Calculations on Ag2Al in I4/mmm with LDA yield a unit cell volume (6 atoms) of 93.15 Å³.

With r2SCAN, we obtain for Rh$_5$AuC$_4$ in P2$_1$/c a volume of the conventional unit cell of 1014 Å³, a number of atoms in the cell of 80 and a volume per atom of 12.68 Å³.

Calculations on MgZnSn$_2$As$_4$ in Ama2 with PBEsol yield a unit cell volume of 842.9 Å³ and a number of formula units Z of 4.

With r2SCAN, we obtain for Li$_2$ZnGeTe$_2$Se$_2$ in P1 a unit cell volume of 212.2 Å³ and a number of atoms in the cell of 8.

Calculations on La2InScO6 in R3 with SevenNet-0 (machine-learned potential) yield a volume of the unit cell (hexagonal axes, 30 atoms) of 429.5 Å³ and a volume per atom of 14.32 Å³.

With PBEsol, we obtain for HfTiSi$_4$ in F222 a unit-cell volume of 356.3 Å³ and a number of formula units Z of 4.

With r2SCAN+rVV10, we obtain for Cs$_8$Co$_2$Se$_6$I$_3$ in Cm a cell volume of 1536 Å³, a number of atoms in the cell of 38 and a volume per atom of 40.43 Å³.

With LDA, we obtain for HfC$_2$ in P6/mmm a volume of the unit cell of 27.12 Å³, a number of formula units Z of 1 and a volume per atom of 9.039 Å³.

With r2SCAN, we obtain for Cr4FeIr4 in Imm2 (remark: doubtful: two programs disagree under PBEsol) a volume of the unit cell of 227.0 Å³, a number of atoms in the cell of 18 and a volume per atom of 12.61 Å³.

With PBE+D3(BJ), we obtain for PtSTe in Cm a unit cell volume of 509.9 Å³, a number of atoms in the cell of 24 and a volume per atom of 21.25 Å³.

With r2SCAN, we obtain for La$_4$Co$_3$C$_5$ in C2/m a cell volume V (Z = 2) of 407.8 Å³.

Calculations on Mg$_2$HgZn$_3$O$_6$ in P3m1 with PBEsol+D3(BJ) yield a unit cell volume of 148.8 Å³ and a number of formula units Z of 1.